{"compound": "Ga0.625In0.375As/Ga0.625In0.375P, coherently strained to (110)-oriented GaAs", "method": "HSE06 with spin–orbit coupling", "electron barrier from the first layer into the second [eV]": 0.437, "hole barrier from the first layer into the second [eV]": 0.627, "computed first layer's gap [eV]": 0.871, "computed second layer's gap [eV]": 1.93}
{"compound": "Mg0.125Cd0.875S/Zn0.625Mg0.375S0.5Te0.5, coherently strained to (001)-oriented InP", "method": "HSE06 with spin–orbit coupling", "electron barrier from the first layer into the second [eV]": 0.983, "hole barrier from the first layer into the second [eV]": -0.898, "computed first layer's gap [eV]": 2.309, "computed second layer's gap [eV]": 2.395}
{"compound": "Ga0.1875Al0.8125N/Al0.8125In0.1875N, coherently strained to (0001)-oriented GaN", "method": "HSE06 with spin–orbit coupling", "electron barrier from the first layer into the second [eV]": -0.736, "computed first layer's gap [eV]": 4.67, "computed second layer's gap [eV]": 3.67}
{"compound": "AlAs/Al0.375In0.625P, coherently strained to (001)-oriented GaAs", "method": "HSE06 with spin–orbit coupling", "electron barrier from the first layer into the second [eV]": 0.132, "hole barrier from the first layer into the second [eV]": 0.082, "computed first layer's gap [eV]": 1.971, "computed second layer's gap [eV]": 2.185}
{"compound": "Si/Si0.21875Ge0.71875Sn0.0625, coherently strained to (001)-oriented Ge0.99Sn0.01", "method": "HSE06 with spin–orbit coupling", "electron barrier from the first layer into the second [eV]": 0.821, "hole barrier from the first layer into the second [eV]": -0.409, "computed first layer's gap [eV]": 0.442, "computed second layer's gap [eV]": 0.854}
{"compound": "Zn0.75Mg0.25Se/AlP on AlAs0.5625P0.4375(110)", "method": "HSE06 with spin–orbit coupling", "remark": "this method failed a lab check: barrier for electrons", "electron barrier from the first layer into the second [eV]": -0.224}
{"compound": "Ge/Ge0.46875Si0.53125, coherently strained to (001)-oriented Ge", "method": "HSE06 with spin–orbit coupling", "electron barrier from the first layer into the second [eV]": -0.373, "hole barrier from the first layer into the second [eV]": 0.304, "computed first layer's gap [eV]": 0.716, "computed second layer's gap [eV]": 0.646}
{"compound": "GaSb0.8125As0.1875/Al0.25In0.75As, coherently strained to (110)-oriented InP", "method": "HSE06 with spin–orbit coupling", "electron barrier from the first layer into the second [eV]": -0.465, "hole barrier from the first layer into the second [eV]": 0.740, "computed first layer's gap [eV]": 0.625, "computed second layer's gap [eV]": 0.900}
{"compound": "AlAs/In0.125Al0.875As on GaAs(001)", "method": "HSE06 with spin–orbit coupling", "electron barrier from the first layer into the second [eV]": 0.037, "hole barrier from the first layer into the second [eV]": -0.139, "computed first layer's gap [eV]": 1.971, "computed second layer's gap [eV]": 1.869}
{"compound": "GaSb0.1875As0.8125/Ga0.75In0.25As, coherently strained to (001)-oriented InP", "method": "HSE06 with spin–orbit coupling", "electron barrier from the first layer into the second [eV]": -0.161, "hole barrier from the first layer into the second [eV]": 0.180, "computed first layer's gap [eV]": 0.590, "computed second layer's gap [eV]": 0.609}
{"compound": "Mg0.9375Hg0.0625S/Zn0.9375Hg0.0625Se, coherently strained to (001)-oriented GaAs", "method": "HSE06 with spin–orbit coupling", "electron barrier from the first layer into the second [eV]": -0.334, "hole barrier from the first layer into the second [eV]": -1.402, "computed first layer's gap [eV]": 3.809, "computed second layer's gap [eV]": 2.073}
{"compound": "AgNbO3/KNbO3, coherently strained to (001)-oriented SrTiO3", "method": "a dielectric-dependent hybrid with spin–orbit coupling", "remark": "this method failed a lab check: barrier for electrons", "electron barrier from the first layer into the second [eV]": -0.090}
{"compound": "Ga0.5In0.5P/In0.125Al0.875As0.8125P0.1875, coherently strained to (001)-oriented GaAs", "method": "HSE06 with spin–orbit coupling", "electron barrier from the first layer into the second [eV]": -0.0376, "hole barrier from the first layer into the second [eV]": 0.0232, "computed first layer's gap [eV]": 1.94, "computed second layer's gap [eV]": 1.93}
{"compound": "AlAs0.75P0.25/GaAs0.4375P0.5625 on AlAs0.8125P0.1875(001)", "method": "HSE06 with spin–orbit coupling", "electron barrier from the first layer into the second [eV]": 0.292, "hole barrier from the first layer into the second [eV]": -0.496, "computed first layer's gap [eV]": 1.978, "computed second layer's gap [eV]": 1.775}
{"compound": "GaP0.5625As0.4375/In0.25Al0.625Ga0.125As, coherently strained to (001)-oriented In0.125Al0.875As", "method": "HSE06 with spin–orbit coupling", "electron barrier from the first layer into the second [eV]": 0.126, "hole barrier from the first layer into the second [eV]": 0.195, "computed first layer's gap [eV]": 1.52, "computed second layer's gap [eV]": 1.84}
{"compound": "AlSb/InAs, coherently strained to (110)-oriented AlSb", "method": "HSE06 with spin–orbit coupling", "electron barrier from the first layer into the second [eV]": -1.552, "hole barrier from the first layer into the second [eV]": 0.145, "computed first layer's gap [eV]": 1.543, "computed second layer's gap [eV]": 0.135, "lab value": "the interface of AlSb with InAs: conduction band offset = 1.35 eV (AlSb's edge is the higher, 300 K), valence band offset = 0.13 eV (AlSb's edge is the higher, (001) face)"}